DFT results

compound & symmetry & method & result \\
\hline
orthorhombic Sc$_6$Mn$_2$Ga & Immm, no. 71 & r²SCAN & volume of the conventional unit cell 754.2 Å³; number of formula units Z 4; volume per atom 20.95 Å³ \\
rhombohedral Ba$_3$UO$_6$ & R-3, no. 148 & r²SCAN & cell volume (hexagonal axes, Z = 6) 1212 Å³ \\
RbPuBrCl3 & C2/m & r²SCAN+U & volume of the unit cell 767.0 Å³; number of atoms in the cell 24; volume per atom 31.96 Å³ \\
Cd3F2Br2Cl2 & Fmmm & SevenNet-0 (machine-learned potential) & unit cell volume 1077 Å³; number of formula units Z 4 \\
cubic Y$_2$IrAg & Fm-3m, no. 225 & r²SCAN & unit cell volume (Z = 4) 344.0 Å³; volume per atom 21.50 Å³ \\
monoclinic MnSbSe$_2$Cl & C2/m, no. 12 & r²SCAN+rVV10 & conventional cell volume (Z = 4) 492.2 Å³ \\
tetragonal K$_3$TaNb$_2$O$_9$ & P4mm, no. 99 & MACE-MPA-0 (machine-learned potential) & unit-cell volume (15 atoms) 202.4 Å³ \\
cubic CaNb$_{31}$N$_{32}$ & Pm-3m, no. 221 & r²SCAN & conventional cell volume 689.9 Å³; number of atoms in the cell 64 \\
tetragonal Zr$_2$TaAl & P4/mmm, no. 123 & r²SCAN & volume of the conventional unit cell 79.80 Å³; number of formula units Z 1 \\
orthorhombic NiGe & Pnma, no. 62 & LDA & unit-cell volume 102.3 Å³; number of formula units Z 4; volume per atom 12.78 Å³ \\
rutile (TiO$_2$) & - & MACE-MPA-0 (machine-learned potential) & cell volume (Z = 2) 64.08 Å³; volume per atom 10.68 Å³ \\
ScInN2 & I41/amd & PET-OMAD-S+D3(BJ) (machine-learned potential) & unit-cell volume (16 atoms) 185.7 Å³; volume per atom 11.61 Å³ \\
monoclinic BaRh$_2$Bi$_2$ & P2$_1$/m, no. 11 & r²SCAN+rVV10 & conventional cell volume (Z = 2) 247.0 Å³; volume per atom 24.70 Å³ \\
trigonal Hg$_2$STe & P3m1, no. 156 & GAM & cell volume 269.7 Å³; number of formula units Z 2 \\
trigonal In$_6$P$_3$AsSb$_2$ & P3m1, no. 156 & r²SCAN & unit cell volume 350.7 Å³; number of formula units Z 1 \\
tetragonal BaCaHf$_2$O$_6$ & P4/mmm, no. 123 & SevenNet-l3i5 (machine-learned potential) & unit-cell volume 143.2 Å³; number of atoms in the cell 10 \\